Computed values

## calcium lead hydride (Ca$_3$PbH$_2$) (Cmcm), n-type carriers
r2SCAN+SOC results
remark: The undoped crystal's own electrons and holes change the coefficient by 10 μV/K or more up to 10¹⁸ per cm³ at 300 K, up to 10¹⁹ at 600 K and up to 10¹⁹ at 900 K, and the second set's often at heavier doping and lower temperature too. Those values hang on the gap, and on giving electrons and holes the same relaxation time. r2SCAN usually makes a gap too narrow. HSE06 gives these bands a gap of 0.26 eV
highest power factor over relaxation time (300 K): 3.2 ×10¹⁰ W/(m K² s)
highest power factor over relaxation time (600 K): 8.1 ×10¹⁰ W/(m K² s)
highest power factor over relaxation time (900 K): 13 ×10¹⁰ W/(m K² s)